- Ba-Mg-In compound BaMg3In2 [P63/mmc, hexagonal]: r²SCAN interband ε2 (3 eV) 11, interband ε2 (5 eV) 2.4
- Ca-La-Au-Zn compound CaLaAu2Zn2 [P-3m1, trigonal]: r²SCAN quadrupole coupling size (La) 28.6 MHz, highest NQR line (La) 6.12 MHz, field gradient Vzz (Zn) 9.78 ×10²¹ V/m², field gradient's asymmetry (Zn) 0.00, quadrupole coupling size (Zn) 28.8 MHz, highest NQR line (Zn) 8.65 MHz
- zirconium oxide (ZrO2) [P42/nmc, tetragonal], holes: HSE06+SOC Seebeck coefficient at 600 K (doping 1e+18 per cm³) 858 μV/K, Seebeck coefficient at 600 K (doping 1e+19 per cm³) 660 μV/K, Seebeck coefficient at 600 K (doping 1e+20 per cm³) 461 μV/K, Seebeck coefficient at 600 K (doping 1e+21 per cm³) 267 μV/K
- C11H10N2O3S [P-1, triclinic]: r2SCAN+SOC valence spin splitting 0.00 meV, valence spin splitting coefficient α 0.00 eV Å, conduction spin splitting 0.00 meV, conduction spin splitting coefficient α 0.00 eV Å
- BaHgPH [P4/nmm]: PBEsol (remark: without LO-TO splitting) highest zone-center phonon 789 cm⁻¹
- YBi(PO4)2 [I-4m2, tetragonal], substitutional magnesium impurity at the yttrium site (MgY): r2SCAN with HSE06 band edges (remark: further charges may be stable) zero phonon line (electron capture at charge 0) 5.37 eV, relaxation energy (electron capture at charge 0) 1.26 eV, mean phonon energy (electron capture at charge 0) 72 meV, lower bound on the Huang Rhys factor (electron capture at charge 0) 17.6, classical barrier to nonradiative capture (electron capture at charge 0) 3.34 eV, emission peak if radiative (electron capture at charge 0) 4.11 eV
- hafnium zirconium nickel boride (HfZrNi4B4) [Cmmm, orthorhombic], +1.2% shear deformation between [001] and [010]: GAM density of states within about 0.2 eV of the Fermi level 0.538 states/eV per atom, energy relative to the unstrained cell 0.986 meV/atom, shear stress 2.668 GPa
- Ti-In-Ga compound Ti5InGa3 [P63/mcm, hexagonal]: r²SCAN bulk modulus 119 GPa